Formula  Space group  Method  Result
monoclinic PuTh₂Tl₃Te₆  C2/m, #12  r2SCAN+rVV10  magnitude of the Th spin magnetic moment with spin-orbit coupling 0.22 μ_B; magnitude of the Pu spin magnetic moment with spin-orbit coupling 5.16 μ_B; total spin magnetization with SOC 6.80 μB per formula unit
monoclinic KWO₈P₂  P2₁/c, #14  r2SCAN+U  magnitude of the W spin magnetic moment with spin-orbit coupling 0.34 μ_B; total spin magnetization with SOC 0.98 μB per formula unit
SnMoO2  C2/m  r2SCAN+rVV10  magnitude of the Mo spin magnetic moment with spin-orbit coupling 1.50 μ_B
orthorhombic FeMnFrF₆  Imma, #74  r2SCAN+U  magnitude of the Mn spin magnetic moment with spin-orbit coupling 4.18 μ_B; magnitude of the Fe spin magnetic moment with spin-orbit coupling 4.05 μ_B
monoclinic Pu₂ScNa₃S₆  C2/m, #12  r2SCAN meta-GGA  magnitude of the Pu spin magnetic moment with spin-orbit coupling 4.52 μ_B
monoclinic MnK₂I₂Br₄  C2/m, #12  r2SCAN+U+rVV10  magnitude of the Mn spin magnetic moment with spin-orbit coupling 3.81 μ_B; magnitude of the I spin magnetic moment with spin-orbit coupling 0.16 μ_B; total spin magnetization with SOC 3.09 μB per formula unit
cubic Ba₂MgReO₆ (barium magnesium rhenium oxide)  Fm-3m, #225  r2SCAN meta-GGA  magnitude of the Re spin magnetic moment with spin-orbit coupling 0.45 μ_B; total spin magnetization with SOC 0.97 μB per formula unit
Na3Tl3CoF8  R-3m  r2SCAN+U  magnitude of the Co spin magnetic moment with spin-orbit coupling 2.65 μ_B; total spin magnetization with SOC 3.00 μB per formula unit
Ta5MnRu4  P4/mmm  r2SCAN meta-GGA  magnitude of the Ru spin magnetic moment with spin-orbit coupling 0.13 μ_B
tetragonal In₂Ir₂NiFeTi₂  P-4m2, #115  r2SCAN meta-GGA  magnitude of the Fe spin magnetic moment with spin-orbit coupling 2.46 μ_B
rhombohedral FeAcPb₂O₆  R3, #146  r2SCAN+U  magnitude of the Fe spin magnetic moment with spin-orbit coupling 4.01 μ_B
trigonal Ta₂MgEu₃O₉  P-3m1, #164  r2SCAN meta-GGA  magnitude of the Eu spin magnetic moment with spin-orbit coupling 6.79 μ_B; total spin magnetization with SOC 20.93 μB per formula unit
rhombohedral InPd₄Mn₂Sb  R-3m, #166  r2SCAN meta-GGA  magnitude of the Mn spin magnetic moment with spin-orbit coupling 4.22 μ_B; total spin magnetization with SOC 8.94 μB per formula unit
cubic WAmRaKO₆  F-43m, #216  r2SCAN meta-GGA  magnitude of the Am spin magnetic moment with spin-orbit coupling 5.06 μ_B; total spin magnetization with SOC 5.81 μB per formula unit
Ta4MnSi  P4/mcc  r2SCAN meta-GGA  magnitude of the Mn spin magnetic moment with spin-orbit coupling 2.01 μ_B
monoclinic VTe₃  P2₁/m, #11  r2SCAN+rVV10  magnitude of the V spin magnetic moment with spin-orbit coupling 1.80 μ_B
hexagonal Nb₃CoTe₈  P-6m2, #187  r2SCAN+rVV10  magnitude of the Co spin magnetic moment with spin-orbit coupling 0.24 μ_B; magnitude of the Nb spin magnetic moment with spin-orbit coupling 0.55 μ_B; total spin magnetization with SOC 1.03 μB per formula unit
rhombohedral IrY₆O₁₂  R-3, #148  r2SCAN meta-GGA  magnitude of the Ir spin magnetic moment with spin-orbit coupling 1.15 μ_B
cubic OsNiNpU  F-43m, #216  r2SCAN meta-GGA  magnitude of the U spin magnetic moment with spin-orbit coupling 0.37 μ_B; magnitude of the Np spin magnetic moment with spin-orbit coupling 2.27 μ_B
rhombohedral Np₃CeCs₂O₁₂  R-3m, #166  r2SCAN+U  magnitude of the Np spin magnetic moment with spin-orbit coupling 0.95 μ_B; total spin magnetization with SOC 0.95 μB per formula unit
monoclinic PuCdPb₂O₆  C2/m, #12  r2SCAN+U  magnitude of the Pu spin magnetic moment with spin-orbit coupling 1.71 μ_B
CePt2In7  I4/mmm  r2SCAN meta-GGA  magnitude of the Ce spin magnetic moment with spin-orbit coupling 0.93 μ_B
MnRhIr3  Cm  r2SCAN meta-GGA  magnitude of the Mn spin magnetic moment with spin-orbit coupling 3.58 μ_B
rhombohedral PuK₃Br₆  R-3, #148  r2SCAN+U  magnitude of the Pu spin magnetic moment with spin-orbit coupling 4.65 μ_B; total spin magnetization with SOC 4.86 μB per formula unit
trigonal MnCoIO₆  P-31c, #163  r2SCAN+U  magnitude of the Mn spin magnetic moment with spin-orbit coupling 4.29 μ_B
orthorhombic Pt₄RhW  Pmmm, #47  r2SCAN meta-GGA  magnitude of the Rh spin magnetic moment with spin-orbit coupling 0.74 μ_B; total spin magnetization with SOC 1.12 μB per formula unit
monoclinic UNa₂Se₃  C2/m, #12  r2SCAN+rVV10  magnitude of the U spin magnetic moment with spin-orbit coupling 1.89 μ_B
monoclinic ThCeRb₂S₄  P2/m, #10  r2SCAN+rVV10  magnitude of the Ce spin magnetic moment with spin-orbit coupling 1.08 μ_B
rhombohedral ZrNp₃Tl₃S₈  R-3m, #166  r2SCAN+rVV10  magnitude of the Np spin magnetic moment with spin-orbit coupling 3.42 μ_B; total spin magnetization with SOC 11.58 μB per formula unit
tetragonal MoInSbO₆  P4₂nm, #102  r2SCAN meta-GGA  magnitude of the Mo spin magnetic moment with spin-orbit coupling 1.06 μ_B
FeCuSn4  I4/mcm  r2SCAN meta-GGA  magnitude of the Fe spin magnetic moment with spin-orbit coupling 2.37 μ_B
orthorhombic Au₂PdTi  Pmmn, #59  r2SCAN meta-GGA  magnitude of the Ti spin magnetic moment with spin-orbit coupling 0.34 μ_B